Simulation summary

Ga2Zn in P-3m1, #164; r2SCAN+rVV10; cell volume 49.89 Å³; number of formula units Z 1
MgNi3S4 in P-43m; r2SCAN; volume of the unit cell 137.2 Å³; number of atoms in the cell 8
β-calcium tetrahydroborate in P42/m, #84; r2SCAN; volume of the unit cell (Z = 2) 195.6 Å³
CaAgSb in P63mc; PBEsol; unit cell volume 144.2 Å³; number of formula units Z 2